Simulation summary

With r²SCAN+rVV10, we obtain for Si2P4O3F2 [P2_1, no. 4] a unit-cell volume of 392.7 Å³ and a number of formula units Z of 2.
With SevenNet-0 (machine-learned potential), we obtain for MoCr5 [Cmmm, no. 65] a unit-cell volume of 147.7 Å³ and a number of formula units Z of 2.